Computed values

With r2SCAN+rVV10 with HSE06 band edges, we obtain for the WSi₂(110)–ML ZrSe₂ interface (remark: this method failed a lab check: a barrier's change between two contacts, against spectra) an electron Schottky barrier of 0.307 eV and a hole Schottky barrier of 0.735 eV. Calculations on Ta2Co on AlN(10-10) with r2SCAN with HSE06 band edges (remark: this method failed its lab check) yield an electron Schottky barrier of 2.38 eV and a hole Schottky barrier of 3.23 eV. With r2SCAN+rVV10 with HSE06 band edges, we obtain for the Cmcm ZrSi₂(021)/Pnma Sr₂Sn(001) contact (remark: this method failed a lab check: a barrier's change between two metals on one substrate) an electron Schottky barrier of 0.28 eV and a hole Schottky barrier of 0.24 eV. Calculations on amorphous Be0.8Al0.2O1.1 on Si with r2SCAN with hybrid band edges (remark: a learned potential made the glass; this method failed its lab check) yield an electron barrier height of 2.09 eV and a hole barrier height of 4.794 eV. Calculations on the Pm3̄m ThTe(110)/P4̄m2 Ga₂AsP(100) [zincblende (110)] contact with r2SCAN+rVV10 with HSE06 band edges (remark: this method failed a lab check: a barrier's change between two metals on one substrate) yield an electron Schottky barrier of 0.95 eV and a hole Schottky barrier of 0.81 eV. Calculations on I4/mmm WSi2(001) on I-43m Ca4Al6O13(100) with r2SCAN+rVV10 with HSE06 band edges (remark: this method failed a lab check: a barrier's change between two metals on one substrate) yield an electron Schottky barrier of 3.33 eV and a hole Schottky barrier of 2.26 eV. With r2SCAN+rVV10 with HSE06 band edges, we obtain for the Fm3̄m Au(110)/I4̄2d ZnGeAs₂(110) contact (remark: this method failed a lab check: a barrier's change between two metals on one substrate) an electron Schottky barrier of 0.667 eV and a hole Schottky barrier of 0.354 eV. With r2SCAN+rVV10 with HSE06 band edges, we obtain for Pnma TiSi(110) on P63/mmc MgMoN2(0001) (remark: this method failed a lab check: a barrier's change between two metals on one substrate) an electron Schottky barrier of 1.45 eV and a hole Schottky barrier of -0.17 eV. With r2SCAN with HSE06 band edges, we obtain for the ZnO(0001)–YGa₆ interface (remark: this method failed its lab check) an electron Schottky barrier of -0.19 eV and a hole Schottky barrier of 2.69 eV. With r2SCAN+rVV10 with HSE06 band edges, we obtain for the P6/mmm TaB₂(101̄1)/I4₁/amd TbPO₄(100) contact (remark: this method failed a lab check: a barrier's change between two metals on one substrate; 4f levels left out) an electron Schottky barrier of 3.43 eV and a hole Schottky barrier of 4.48 eV. Calculations on the Cmcm ZrGe₂(010)/Pnma SrTa₂O₆(001) contact with r2SCAN+rVV10 with HSE06 band edges (remark: this method failed a lab check: a barrier's change between two metals on one substrate) yield an electron Schottky barrier of 0.25 eV and a hole Schottky barrier of 4.55 eV. Calculations on Al in place of Si at the interface of Mo(110) on 4H-SiC(0001) (1.22×10¹⁴ per cm²) with r2SCAN meta-GGA (remark: the cell has a built-in field; a lone dopant may differ; an idealized interface; this method failed its lab check on Si and Ge) yield an electron Schottky barrier height of 2.10 eV and a φB,p of 0.50 eV.